Calculations on orthorhombic Hf6MoZn5 in Cmmm, #65 with r²SCAN yield a partial DOS of Hf 5d states at EF per eV and Hf atom of 0.95, a partial DOS of Mo 4d states at EF per eV and Mo atom of 0.24 and a partial DOS of Zn 3d states at EF per eV and Zn atom of 0.017. Calculations on tetragonal Y2Ir4CuP3 in P-4m2, #115 with r²SCAN yield a partial DOS of Y 4d states at EF per eV and Y atom of 0.38, a partial DOS of Ir 5d states at EF per eV and Ir atom of 0.29, a partial DOS of Cu 3d states at EF per eV and Cu atom of 0.13 and a partial DOS of P 3p states at EF per eV and P atom of 0.17. Calculations on monoclinic ZrPd2Au6 in C2/m, #12 with r²SCAN yield a partial DOS of Zr 4d states at EF per eV and Zr atom of 0.82, a partial DOS of Pd 4d states at EF per eV and Pd atom of 0.20 and a partial DOS of Au 5d states at EF per eV and Au atom of 0.084. With r²SCAN+rVV10, we obtain for Ca6P3O in Cmc21 a partial DOS of Ca 3d states at EF per eV and Ca atom of 0.32, a partial DOS of P 3p states at EF per eV and P atom of 0.062 and a partial DOS of O 2p states at EF per eV and O atom of 0.027.